PET-OMAD-S+D3(BJ) (machine-learned potential) gives InCuSrSe3 (space group P21/m, no. 11) a lowest ω_opt(Γ) (< 0 if imaginary) of 41.25 cm⁻¹, an average κ_L at room temperature of 1.633 W m⁻¹ K⁻¹ and an isotopically pure lattice thermal conductivity κ_pure at room temperature, averaged over x, y and z of 1.638 W m⁻¹ K⁻¹. r²SCAN+D3(BJ) gives Bi4TeSeS (space group R3m, no. 160) (superlattice period 1 + 1) a ρ_calc of 8.168 g/cm³, a mean nearest-neighbor separation of 2.977 Å, a lattice constant a of 4.289 Å, a lattice parameter c of 41.13 Å, an average distance d_avg from Te to the 3 nearest atoms of 3.036 Å and an average distance d_avg from Se to the 3 nearest atoms of 2.890 Å. r2SCAN meta-GGA gives AlIn2Sc2N5 (space group R3m, no. 160) (R3m ordering, 12% unlike pairs) a ρ_calc of 6.114 g/cm³, a mean nearest-neighbor separation of 2.223 Å, a lattice constant a of 3.184 Å and a lattice parameter c of 77.33 Å. r²SCAN+rVV10 gives GeSbTe (space group Pnna, no. 52) a germanium 4s occupation number per atom of 1.4, a germanium 4s band centre (filled states only, valence band top at zero) of -8.95 eV, a germanium 4p occupation number per atom of 2.6, an antimony 5s occupation number per atom of 1.7, an antimony 5s band centre (filled states only, valence band top at zero) of -8.71 eV and an antimony 5p occupation number per atom of 3.1. r2SCAN meta-GGA predicts that Ta2TiB2 (space group P4/mbm, no. 127) has an average QTAIM charge of Ti of 1.14 e, an average QTAIM charge of Ta of 0.90 e and an average QTAIM charge of B of -1.46 e. r2SCAN meta-GGA gives CuPd2Ge4 (space group R-3m, no. 166) a germanium 4p occupation number per atom of 2.6 and a mean energy of the filled germanium 4p states measured from the Fermi level of -3.63 eV. PET-MAD-S 1.6+D3(BJ) (machine-learned potential) gives wurtzite indium monoarsenide (space group P63mc, no. 186) (under uniaxial strain of +0.8% in the [0001] direction) a lowest ω_opt(Γ) (< 0 if imaginary) of 48.21 cm⁻¹. PET-OMat-S+D3(BJ) (machine-learned potential) gives a sheet of BiSbTe3 (space group R3m) (3 layers) a cleavage energy E_cl of 0.4 J/m². r²SCAN+rVV10 with HSE06 band edges gives monolayer WS2/Td-WTe2 (remark: this method failed a lab check: a barrier's change between two contacts, against spectra) a barrier height Φ_Bn of 0.852 eV and a barrier height Φ_Bp of 1.214 eV. r2SCAN meta-GGA predicts that Ca2Cu5Zn4 (space group Fmmm) has a bare conduction-electron plasma energy E_p of 5.16 eV, a smallest eigenvalue of the unscreened plasma frequency tensor of 4.67 eV, a lowest bulk plasmon energy of 11.07 eV, a Q_LSP (−ε′/ε″) at 633 nm of 1.3, a solar energy absorption of an opaque layer of 26 % and a T_vis of a 10 nm film of 39 %. r²SCAN+rVV10 gives C20H22N2O10S2Zn (space group C2/m) a nitrogen 2p occupation number per atom of 3.7, a nitrogen 2p band centre (filled states only, valence band top at zero) of -4.46 eV, a hydrogen 1s occupation number per atom of 0.6, a hydrogen 1s band centre (filled states only, valence band top at zero) of -6.14 eV, a zinc 3d occupation number per atom of 10 and a zinc 3d band centre (filled states only, valence band top at zero) of -4.03 eV. DFT (PBEsol) predicts that Ni2FeMn3 (space group P4/mmm, no. 123) ((110) in-plane biaxial strain of +3%) has a density of states within about 0.2 eV of the Fermi energy of 0.917 states/eV per atom, a spin polarisation in the vicinity of the Fermi level of 3.72 %, a max. atomic spin moment m_s of 3.476 μB, an energy relative to the unstrained structure of 20.27 meV/atom and a mean in-plane stress σ_∥ (positive = tensile) of 9.121 GPa. r2SCAN meta-GGA predicts that InZnHfMg (space group Pmmm, no. 47) has an elastic constant C44 of 66.1 GPa, an elastic constant C55 of 65.3 GPa and an elastic constant C66 of 74.4 GPa. r2SCAN meta-GGA gives Ba5(PO4)3Br (space group P63/m) a one-dimensional r.m.s. amplitude of vibration of barium atoms at 298 K of 0.095 Å, a one-dimensional r.m.s. amplitude of vibration of phosphorus atoms at 298 K of 0.083 Å, a one-dimensional r.m.s. amplitude of vibration of oxygen atoms at 298 K of 0.118 Å and a one-dimensional r.m.s. amplitude of vibration of bromine atoms at 298 K of 0.105 Å. r²SCAN with HSE06 band edges gives O on F's site in ZnAu2F8 (space group P21/c) (site 4e at 0.07 0.1 0.19) a no. of unpaired e⁻ (charge 0) of 1 and a no. of unpaired e⁻ (charge -1) of 0.00. HSE06 hybrid DFT gives Zn2HgMgS4 (space group R3m, no. 160) a calculated lowest direct bandgap of 2.013 eV. r2SCAN meta-GGA predicts that Zn2SeO3F2 (space group Pnma, no. 62) has a zinc 3d occupation number per atom of 10, a zinc 3d band centre (filled states only, valence band top at zero) of -3.88 eV, a selenium 4p occupation number per atom of 2.1, a selenium 4p band centre (filled states only, valence band top at zero) of -4.76 eV, an oxygen 2p occupation number per atom of 5.0 and an oxygen 2p band centre (filled states only, valence band top at zero) of -2.89 eV. r²SCAN with HSE06 band edges gives Tm_Zn in ZnMg3S4 (space group P-43m, no. 215) (remark: further charges may be stable) a luminescence band width at room temperature for capture of a hole by the defect with charge 0 of 0.55 eV. r²SCAN+rVV10 predicts that SrCa2P2 (space group P-3m1) (at 300 K) has a κ_lat of 4.6 W m⁻¹ K⁻¹, an isotope-pure lattice thermal conductivity (LTC) of 4.6 W m⁻¹ K⁻¹, a phonon thermal conductivity for a grain size of 100 nm of 3.0 W m⁻¹ K⁻¹, a lattice heat diffusivity of 3.4 mm²/s, a constant-volume heat capacity of 1.36 MJ/(m³ K) and a heat-capacity-weighted anharmonic phonon linewidth as a percentage of frequency of 1.8. r²SCAN+U gives α-Ni2P2O7 (space group P21/c) (at 600 K) an a-axis lattice thermal conductivity of a single 100 nm grain of 2.7 W m⁻¹ K⁻¹, a lattice thermal conductivity along the b axis within a single 100 nm grain of 2.3 W m⁻¹ K⁻¹ and a lattice thermal conductivity along the c axis within a single 100 nm grain of 2.4 W m⁻¹ K⁻¹. r²SCAN+rVV10 gives epitaxial SrTiO3 deposited on Si(100), with 6 added O atoms (remark: it rests on a soft mode; an idealized interface; not checked against measurements) a static (relaxed-ion) inverse interfacial capacitance of 12.5 m²/F and an interface contribution to EOT (relaxed ions) of 4.3 Å. r2SCAN meta-GGA predicts that Ba2AgB2O6 (space group C2/m) has a RI at 589 nm of 1.746, an optical constant k at λ = 589 nm of 0.202, a RI at 193 nm of 2.160 and an optical constant k at λ = 193 nm of 0.287. r2SCAN meta-GGA gives Y4CNSe2 (space group P2/m, no. 10) an absorption cross section per unit volume of a small sphere in water from 400 to 700 nm of 10 μm²/μm³ and an absorption cross section per unit volume of a small sphere in water from 700 to 1350 nm of 13 μm²/μm³. HSE06 hybrid DFT gives Al5As3S3 (space group Cm, no. 8) a calculated energy band gap of 2.4 eV.